Calculated properties

PBEsol gives Ru5Pd2Si2Ge2 in P3m1 a density of 9.744 g/cm³, a mean distance to the nearest neighbour of 2.492 Å, a lattice constant a of 4.118 Å, a lattice constant c of 10.67 Å and a mean distance from the Pd site to its first shell of neighbours of 2.756 Å.

r²SCAN gives Ti3AlO in Cmcm a mean Bader basin volume (Ti) of 12.3 Å³, a mean Bader basin volume (Al) of 21.8 Å³ and a mean Bader basin volume (O) of 9.9 Å³.